Simulation summary

scandium indium vanadium oxide ScIn<sub>2</sub>VO<sub>6</sub> (R3) / r2SCAN+U / shear modulus 54.8 GPa / Young's modulus 150 GPa / Poisson ratio 0.37 / density 5.93 g/cm³ / hydrostatic bulk modulus 185 GPa / universal anisotropy index 1.4
lithium barium aluminum fluoride LiBaAlF<sub>6</sub> (P2<sub>1</sub>/c) / r2SCAN / shear modulus 23.8 GPa / Young's modulus 60.2 GPa / Poisson ratio 0.26 / density 4.12 g/cm³ / hydrostatic bulk modulus 33.2 GPa / universal anisotropy index 2.2
potassium gold fluoride KAuF<sub>4</sub> (I4/mcm) / r2SCAN / shear modulus 10.9 GPa / Young's modulus 28.8 GPa / Poisson ratio 0.33 / density 5.08 g/cm³ / hydrostatic bulk modulus 27.2 GPa / universal anisotropy index 0.43 [lab value: density 5.07 g/cm³ (KBrF4 type, powder, X-ray density)]
intermetallic Rh<sub>2</sub>CrSn (I4/mmm) / r2SCAN / shear modulus 93.3 GPa / Young's modulus 240 GPa / Poisson ratio 0.29 / density 10.3 g/cm³ / hydrostatic bulk modulus 188 GPa / universal anisotropy index 0.51
InWO4 (P-1) / r2SCAN / shear modulus 17 GPa / Young's modulus 43 GPa
tantalum cobalt germanide TaCoGe (Pnma) / PBEsol / shear modulus 113 GPa / Young's modulus 293 GPa
terbium iridium bromide Tb<sub>6</sub>IrBr<sub>10</sub> (P-1) / r2SCAN+rVV10 / shear modulus 13.4 GPa / Young's modulus 33.5 GPa / Poisson ratio 0.25 / density 6.13 g/cm³ / hydrostatic bulk modulus 21.6 GPa / universal anisotropy index 1.3
SrAuSb (I41md) / r2SCAN+rVV10 / shear modulus 25 GPa / Young's modulus 65 GPa
Ba4Hf3S10 (I4/mmm) / r2SCAN+rVV10 / shear modulus 39.1 GPa / Young's modulus 99.5 GPa / Poisson ratio 0.27 / density 5.35 g/cm³ / hydrostatic bulk modulus 72.5 GPa / universal anisotropy index 0.49
C<sub>12</sub>H<sub>11</sub>NO<sub>2</sub>S (P-1) / r2SCAN+rVV10 / shear modulus 4.5 GPa / Young's modulus 11.9 GPa / Poisson ratio 0.31 / density 1.39 g/cm³ / hydrostatic bulk modulus 8.8 GPa / universal anisotropy index 11
Sr2Cu5Zn5 (Pmmm) / r2SCAN / shear modulus 33.6 GPa / Young's modulus 88.2 GPa / Poisson ratio 0.31 / density 6.70 g/cm³ / hydrostatic bulk modulus 76.6 GPa / universal anisotropy index 0.22
Rb4P2Se9 (C2/c) / r2SCAN+rVV10 / shear modulus 8.2 GPa / Young's modulus 21.0 GPa / Poisson ratio 0.28 / density 3.86 g/cm³ / hydrostatic bulk modulus 16.2 GPa / universal anisotropy index 0.50